Simulation summary

| compound | symmetry | case | functional | average surface energy [J/m²] | half the trace of the mean surface stress tensor (tensile positive) [N/m] |
|---|---|---|---|---|---|
| Sn5Te6 (10-11) | No. 166 | Te termination above Sn, Te and Sn and, on the other side, Te termination above Sn, Te, Te, Sn, Te and Sn | r²SCAN+rVV10 | 0.48 | 0.6 |
| ZrSb2 | Pnnm | (110) surface, ending in Sb over 2 Sb and, on the other side, ending in Sb over Sb and Zr | r2SCAN meta-GGA | 0.90 | 0.5 |
| Sr3Zn3Al (001) | No. 12 | Sr termination above Al and, on the other side, SrZn termination above SrZn, SrZn and SrZn | r2SCAN meta-GGA | 0.59 | 0.7 |
| La4MgCo (100) | No. 216 | half a plane of Mg termination above La and, on the other side, half a plane of Mg termination above 2 Co | r2SCAN meta-GGA | 0.84 | 0.2 |